DFT results

When the (101) surface of Cd14SiTe16 (I-42m) is calculated with r2SCAN+rVV10 (remark: may be polar), the surface formation energy is 0.45 J/m².